DFT results

1. BaMg2Au2 (No. 139), under uniaxial strain of +1.5% in the [001] direction, other dimensions fixed: HSE06 hybrid DFT electronic DOS in a window of about ±0.2 eV centered on the Fermi energy 0.368 states/eV per atom